First-principles data

Cs3PbIn3Br8 in R-3m
functional: r²SCAN+rVV10 shifted to the HSE06 gap
refractive index n (λ → ∞): 1.91
ε∞: 3.64
refractive index n (λ = 589 nm): 1.98
Δn (long-wavelength limit): 0.014
birefringence at 589 nm: 0.016
Abbe value: 16

Br2CaHg in No. 166
functional: r²SCAN+rVV10 shifted to the HSE06 gap
refractive index n (λ → ∞): 1.93
ε∞: 3.74
refractive index n (λ = 589 nm): 2.01
Δn (long-wavelength limit): 0.031
birefringence at 589 nm: 0.048
Abbe value: 17

C14H12Cl2CuN4S2 in No. 4
functional: r²SCAN+rVV10 shifted to the HSE06 gap
refractive index n (λ → ∞): 1.90
ε∞: 3.59
refractive index n (λ = 589 nm): 1.96
Δn (long-wavelength limit): 0.072
birefringence at 589 nm: 0.072
photon energy hν at the 1 per micron onset of direct absorption: 2.82 eV

BiCa2Li2Sb in No. 187
functional: r²SCAN shifted to the HSE06 gap with spin–orbit coupling
refractive index n (λ → ∞): 3.14
ε∞: 9.83
refractive index n (λ = 589 nm): 3.86
Δn (long-wavelength limit): 0.235
birefringence at 589 nm: 0.247
photon energy hν at the 1 per micron onset of direct absorption: 1.35 eV